r2SCAN predicts that Mg8RhBi2 (C2/m) has a L* of 80, a colour parameter a* of 1, a CIE b* of -1 and a chroma (C*_ab) of 1.
r2SCAN predicts that CaNb2Ir2 (I4/mmm) has a modulus of elasticity in shear of 54.5 GPa, a modulus of elasticity of 147 GPa, a Poisson coefficient of 0.34, a volumetric mass density of 9.84 g/cc, a bulk modulus of 156 GPa and a universal anisotropy factor A_U of 0.13.
r2SCAN gives a (10-11)-oriented hexagonal ZrFe6Sn6 surface (P6/mmm, no. 191) a surface energy σ of 1.06 J/m².
r2SCAN gives monoclinic IrZn4 (C2/c, no. 15) a DOS at E_F with SOC of 0.33 per eV per atom and an atomisation energy per atom including spin-orbit effects of 2.70 eV/atom.
r2SCAN+U predicts that CuPtO2 (Cmme) has a formation energy of -0.71 eV/atom.
r2SCAN predicts that orthorhombic Sc2ZnAs (Amm2, no. 38) has an unsigned quadrupole coupling constant (QCC) of As of 39.4 MHz and a highest nuclear quadrupole resonance frequency of arsenic of 21.5 MHz.
rVV10 gives a freestanding sheet of monoclinic ordered WS1.5Te0.5 (P2/m, no. 10) (number of layers: 3) a cleaving energy of 0.49 J/m².
r2SCAN gives L12 Cu3Al an rms Fermi velocity of 11.69 10⁵ m/s, a plasma frequency along the a axis of 9.18 eV, an intraband plasma frequency for b-axis polarisation of 9.18 eV and a plasma frequency along the c axis of 9.18 eV.
r2SCAN gives YNiSn3 (I4mm) a Drude plasma energy ħΩ_p of 3.84 eV, a root-mean-square Fermi velocity of 5.76 ×10⁵ m/s, an interconnect figure of merit ρλ of 21.7 ×10⁻¹⁶ Ω m², a min. plasma freq. of 2.63 eV, a highest plasma frequency ω_p in any direction of 4.32 eV and a product of resistivity and electron mean free path along the most favourable axis of 17.3 ×10⁻¹⁶ Ω m².
r2SCAN+rVV10 gives Cd3MnSe4 (P-43m) a maximum spin moment within an atomic sphere of 4.30 μB.
r2SCAN gives hexagonal YMnC2 (P63/mmc, no. 194) a volume-normalised absorption cross-section of a small spherical particle in water over 400–700 nm of 14 μm²/μm³ and a volume-normalised absorption cross-section of a small spherical particle in water over 700–1350 nm of 11 μm²/μm³.
r2SCAN predicts that ScMgPtCu (F-43m) has a reflectance at 450 nm of 40 %, a reflectance at 550 nm of 41 %, a reflectance at 633 nm of 66 % and a reflectance at 650 nm of 69 %.
r2SCAN gives tetragonal LaAl12 (I4/mmm, no. 139) a hyperbolic bandwidth of 0.00 eV and a mean ε2 over 800–2500 nm (interband only, no Drude term) of 109.
r2SCAN+rVV10 predicts that Tl3Pu3TiS8 (R-3m) has a separation of the two highest valence bands in the VBM spin channel of 0.01 eV.
r2SCAN+rVV10 predicts that Cs2CeAg2S4 (C2/m) has an E(VB) − E(VB−1) of 0.17 eV.
r2SCAN with spin–orbit coupling gives trigonal Rb2KIrCl6 (P-3m1, no. 164) a VB spin splitting of 0.00 meV, a valence-band spin-splitting coefficient α of 0.00 eV Å, a spin splitting of the conduction band of 0.00 meV and a CB spin-splitting coefficient α of 0.00 eV Å.
r2SCAN gives the (10-10) surface of LaYNi2P2 (P-3m1) (ending in Ni (out of NiP) over P (out of NiP) and LaY) a scalar surface stress ½ Tr f (positive if tensile) of 0.3 N/m.
r2SCAN gives tetragonal CeNiB4 (I4/mmm, no. 139) a shortest B–B bond length of 1.70 Å, a nearest-neighbour Ni–B distance of 2.10 Å and a nearest-neighbour Ce–B distance of 2.81 Å.
r2SCAN predicts that hexagonal Zr3AuC2 (P63/mmc, no. 194) has a real part of the relative permittivity at 633 nm of 2.3 and an ε_2 at 633 nm of 16.
r2SCAN predicts that the (201) surface of V20Si4C7As (Cmm2) has a surface energy σ of 2.61 J/m².
r2SCAN+rVV10 predicts that Cs2NaTlBi2 (Ibam) has a principal EFG component V_zz at the Cs site of -3.60 ×10²¹ V/m², an electric field gradient asymmetry η at the cesium nucleus of 0.13, an unsigned quadrupole coupling constant (QCC) of Cs of 0.299 MHz, a highest nuclear quadrupole resonance frequency of cesium of 0.064 MHz, a principal EFG component V_zz at the Na site of 0.55 ×10²¹ V/m² and an electric field gradient asymmetry η at the sodium nucleus of 0.67.
r2SCAN gives La2Pt2Ag (P4/mbm) a ⟨V_Bader⟩(La) of 21.2 Å3, a ⟨V_Bader⟩(Pt) of 26.6 Å3 and a ⟨V_Bader⟩(Ag) of 25.8 Å3.
r2SCAN gives cristobalite-type BAsO4 (I-4, no. 82) a modulus of elasticity in shear of 47.1 GPa and a modulus of elasticity of 111 GPa.
r2SCAN gives tetragonal Au2ZnO4 (I41/a, no. 88) a conduction-band effective mass of 1.40 mₑ.